C$_{17}$H$_{21}$BrO [P2$_{1}$]
functional: r²SCAN+rVV10
abs(C$_{Q}$) for Br: 541 MHz
highest-frequency Br NQR line: 271 MHz